Q: What does r2SCAN meta-GGA give for BaMg6AgAu3 (space group Amm2)?
A: The unit cell volume is 480.3 Å³, the number of formula units Z is 2 and the volume per atom is 21.83 Å³.

Task: estimate the r2SCAN meta-GGA result for NaLuTiO₄ (space group Pnma, orthorhombic).
Answer: unit cell volume (28 atoms) 383.0 Å³ and volume per atom 13.68 Å³

Q: What does DFT (PBE) give for EuPdAs (space group P6₃/mmc, hexagonal)?
A: The unit cell volume (Z = 2) is 134.4 Å³.

Task: estimate the r²SCAN+SOC result for InGa3N3As (space group Cm).
Answer: unit cell volume (16 atoms) 239.6 Å³ and volume per atom 14.98 Å³

Q: What does r2SCAN meta-GGA give for Ca2Mg2Au4AlGa (space group C222)?
A: The unit cell volume (20 atoms) is 422.7 Å³.

Q: What does DFT (PBEsol) give for Sc₂MoGa₅ (space group I4mm, tetragonal)?
A: The unit cell volume is 260.2 Å³ and the number of atoms in the cell is 16.

Q: What does DFT (PBEsol) give for A15 V₃Ga?
A: The unit cell volume (8 atoms) is 105.4 Å³.

Q: What does r2SCAN meta-GGA give for CeMnRu₂Si₂ (space group Cmmm, orthorhombic)?
A: The unit cell volume (12 atoms) is 195.2 Å³.

Q: What does vdW-DF3-opt2 give for tetragonal BiOCl (space group P4/nmm)?
A: The unit cell volume is 112.3 Å³, the number of formula units Z is 2 and the volume per atom is 18.71 Å³.

Q: What does r2SCAN meta-GGA give for Y₂Ir₃Ge₅ (space group P4mm, tetragonal)?
A: The unit cell volume is 182.1 Å³ and the number of formula units Z is 1.

Q: What does DFT (PBE) give for LaGd₂Fe (space group Pnma, orthorhombic)?
A: The unit cell volume (16 atoms) is 439.4 Å³ and the volume per atom is 27.46 Å³.

Q: What does PET-OMAD-S (machine-learned potential) give for Sc₂Ti₆AsP₃ (space group Amm2, orthorhombic)?
A: The unit cell volume is 371.0 Å³ and the number of formula units Z is 2.

Q: What does DFT (PBE) give for NbAlB₄ (space group Pmmm, orthorhombic)?
A: The unit cell volume is 53.19 Å³ and the number of formula units Z is 1.

Task: estimate the BEEF-vdW result for PtPdAgIn (space group Cmm2).
Answer: unit cell volume (8 atoms) 141.9 Å³

Q: What does r2SCAN meta-GGA give for Y₂PdGe (space group Amm2, orthorhombic)?
A: The unit cell volume (Z = 2) is 182.9 Å³.

Task: estimate the r²SCAN+U result for NaAgFe₂O₄ (space group P2₁, monoclinic).
Answer: unit cell volume (Z = 2) 220.0 Å³

Task: estimate the DFT (PBEsol) result for MgPdF₄ (space group Cmmm, orthorhombic).
Answer: unit cell volume (12 atoms) 148.7 Å³

Task: estimate the DFT (PBEsol) result for InGaBi2 (space group P-4m2).
Answer: unit cell volume (4 atoms) 110.1 Å³

Task: estimate the SevenNet-0 (machine-learned potential) result for TiSiC₂ (space group P6₃mc, hexagonal).
Answer: unit cell volume 92.77 Å³ and number of formula units Z 2

Q: What does DFT (PBEsol) give for RbICl₂ (space group P6₃/mmc, hexagonal)?
A: The unit cell volume is 366.7 Å³, the number of atoms in the cell is 8 and the volume per atom is 45.84 Å³.

Task: estimate the N12 result for Sc₄Zn₃AgSn₄ (space group Imm2, orthorhombic).
Answer: unit cell volume 468.1 Å³ and number of atoms in the cell 24

Q: What does PBE+D3(BJ) give for Na2Te (space group Fm-3m)?
A: The unit cell volume is 372.2 Å³, the number of formula units Z is 4 and the volume per atom is 31.01 Å³.

Q: What does BEEF-vdW give for TaZrCrRu (space group P4mm, tetragonal)?
A: The unit cell volume (4 atoms) is 65.37 Å³.

Q: What does DFT-LDA give for CdSiAs₂ (space group P3m1, trigonal)?
A: The unit cell volume (4 atoms) is 95.01 Å³.

Q: What does DFT (PBE) give for TaOsSb (space group F4̄3m, cubic)?
A: The unit cell volume is 241.6 Å³ and the number of atoms in the cell is 12.

Q: What does revPBE+D3 give for C15 LaPt₂ (space group Fd3̄m, cubic)?
A: The unit cell volume is 462.0 Å³ and the number of formula units Z is 8.

Q: What does DFT-LDA give for CuCl₂ (space group P2₁/c, monoclinic) (remark: doubtful)?
A: The unit cell volume is 107.4 Å³ and the number of formula units Z is 2.

Q: What does PET-OMat-S (machine-learned potential) give for Co₃Cu₄ (space group R3m, rhombohedral)?
A: The unit cell volume (hexagonal axes) is 239.0 Å³, the number of atoms in the cell is 21 and the volume per atom is 11.38 Å³.

Q: What does DFT (PBEsol) give for TiTaMn₂ (space group Fm3̄m, cubic)?
A: The unit cell volume is 212.5 Å³, the number of formula units Z is 4 and the volume per atom is 13.28 Å³.

Task: estimate the DFT (PBEsol) result for RbNaS (space group P4/nmm, tetragonal).
Answer: unit cell volume (6 atoms) 163.2 Å³

Q: What does MACE-MPA-0 (machine-learned potential) give for Mg₂YNbO₆ (space group Cc, monoclinic)?
A: The unit cell volume (40 atoms) is 542.6 Å³.

Task: estimate the PET-OMat-S (machine-learned potential) result for HfScNi₂Al₁₀ (space group I4/mmm, tetragonal).
Answer: unit cell volume 455.0 Å³ and number of atoms in the cell 28